First-principles data

compound, symmetry, functional, ΔE_hull [meV/atom], cohesive energy [eV atom⁻¹], electronic density of states at the Fermi level N(E_F) [per eV per atom], bare Sommerfeld coefficient [mJ/(mol K²)], calculated density [g/cm3], DFT+SOC formation energy [eV atom⁻¹]
YPtAl5, "P4/mmm, tetragonal", r2SCAN, 59, 4.64, 0.30, 5.04, 5.45, -0.670